First-principles data

Within r2SCAN+U, ZnCoAl4O8 [F-43m] (at 300 K) is found to have a phonon thermal conductivity of 29 W m⁻¹ K⁻¹, a lattice thermal conductivity κl in the absence of isotopic disorder of 30 W m⁻¹ K⁻¹, a polycrystalline lattice thermal conductivity (100 nm grain size) of 15 W m⁻¹ K⁻¹, a phonon thermal diffusivity Dph of 9.8 mm²/s, an isochoric heat capacity Cv of 2.97 MJ/(m³ K) and an anharmonic phonon linewidth as a percentage of phonon frequency (weighted by heat capacity) of 0.77. Within r²SCAN, Na3Gd(CO3)3 [Ama2] is found to have a Js of 0.42 T. Within r2SCAN with HSE06 band edges, Ge replacing P (Ge_P) in SrP3 [C2/m] (site 4i at 0.42 0 0.13, in the growth that favours it most) is found to have a defect formation energy ΔHD,q (q = 0, EF = EV) of 0.90 eV and a defect formation energy ΔHD,q (q = -1, EF = EV) of 0.93 eV. Within GGA-PBEsol, MgCd2Sn [P4/mmm] (remark: without LO-TO splitting) is found to have a maximum zone-center phonon frequency (no LO-TO splitting) of 184 1/cm. MgSb2F12 [C2] was studied in r²SCAN, where its n for E ∥ (θ = 9° from z, φ = 0° from x) equals 1.452, its nb equals 1.460 and its n for E ∥ (θ = 81° from z, φ = 180° from x) equals 1.460. Within r2SCAN+rVV10 shifted to the HSE06 gap, SrAg2PdCl6 [P1] is found to have a n(0) of 2.07, an electronic dielectric constant of 4.28, a RI at 589 nm of 2.24, a birefringence Δn at long wavelengths of 0.331, a 589 nm birefringence of 0.533 and a direct-transition absorption onset at α = 1 × 10⁴ cm⁻¹ of 2.54 eV. The Zn 2p core level of Zn4SeS3 [P-43m] (reference: zinc, in space group 194) was studied in r²SCAN, where its core-electron binding energy (CEBE) measured from the VB top equals 1021.03 eV, its ΔBE equals -0.77 eV, its initial-state shift equals -1.97 eV and its final-state contribution to the core-level shift equals 1.20 eV. Ti2Ni2IrPtAl2 [P-4m2] was studied in r²SCAN, where its mass density equals 9.89 g/cm3.